{"formula": "tetragonal scheelite BiVO4", "sg": "I41/a", "case": "Pb on Bi's site", "xc": "r2SCAN with HSE06 band edges", "(+/-) level relative to the valence band maximum [eV]": 0.92, "(+/-) level's depth below the conduction band minimum [eV]": 2.37}
{"formula": "La2Pd4CuP3", "sg": "P-4m2, no. 115", "xc": "r²SCAN", "reflectivity (450 nm) [%]": 41, "reflectivity (550 nm) [%]": 41, "reflectivity (633 nm) [%]": 45, "reflectivity (650 nm) [%]": 45}
{"formula": "Zr3Si", "sg": "Pnma, no. 62", "xc": "r²SCAN", "E_f [eV/atom]": -0.55, "experiment": "Zr3Si (P42/n): formation enthalpy -52 kcal/mol, or -0.564 eV/atom (single crystal, 298.15 K)"}
{"formula": "Sc2RhSn", "sg": "P4/mmm, no. 123", "xc": "r²SCAN", "zz component of the Sc electric-field-gradient tensor in its principal axis system [×10²¹ V/m²]": -0.14, "Sc quadrupolar asymmetry parameter ηQ": 0.00, "magnitude of the Sc quadrupole coupling constant [MHz]": 0.758, "highest ν_NQR(Sc) [MHz]": 0.162, "zz component of the Rh electric-field-gradient tensor in its principal axis system [×10²¹ V/m²]": 2.09, "Rh quadrupolar asymmetry parameter ηQ": 0.00}
{"formula": "VPd5", "sg": "Cmmm, no. 65", "xc": "r²SCAN", "largest site-resolved magnetic moment [Bohr magnetons]": 1.59, "Js [T]": 0.00, "abs(P(EF)) [%]": 0.00, "energy of the lowest non-ferromagnetic order relative to the ferromagnetic state [meV per magnetic atom]": -16}
{"formula": "TbZn (110) [Pm-3m]/GeO2 (10-11) [P3_121] stack", "xc": "r2SCAN+rVV10 with HSE06 band edges", "remark": "this method failed a lab check: a barrier's change between two metals on one substrate; 4f levels left out", "n-SBH [eV]": 0.235, "p-SBH [eV]": 5.20}
{"formula": "TlSe-type TlInSe2", "xc": "HSE06", "calculated smallest direct gap [eV]": 0.42, "calculated density [g/cc]": 6.85, "experiment": "smallest direct gap 1.36 eV (TlSe type, single crystal, forbidden direct transition fit, optical absorption), density 7.18 g/cm³ (tetragonal, single crystal, 293 K)"}
{"formula": "ZnPb2Sn3Te5Se", "sg": "Cm, no. 8", "xc": "PBEsol", "E_f [eV/atom]": -0.30}
{"formula": "Sn4O(PO4)2", "sg": "P2_1/c, no. 14", "xc": "r²SCAN", "stiffness coefficient c46 [GPa]": 1.0}
{"formula": "Mg3Ni2In4", "sg": "C2/m, no. 12", "xc": "r²SCAN", "stiffness coefficient c11 [GPa]": 50.5, "stiffness coefficient c12 [GPa]": 51.9, "stiffness coefficient c13 [GPa]": 47.5, "stiffness coefficient c22 [GPa]": 101, "stiffness coefficient c23 [GPa]": 48.4, "stiffness coefficient c33 [GPa]": 92.5}
{"formula": "SrPdAuAsSb", "sg": "P4/nmm, no. 129", "xc": "MACE-MPA-0 (machine-learned potential)", "remark": "without LO-TO splitting", "highest phonon wavenumber at q = 0 (without LO–TO splitting) [cm^-1]": 161}
{"formula": "Cs2Cd2AsP", "sg": "P4mm", "xc": "r2SCAN+rVV10", "E_hull [meV per atom]": 2, "cohesive energy per atom [eV/atom]": 2.33, "calculated density [g/cc]": 5.52}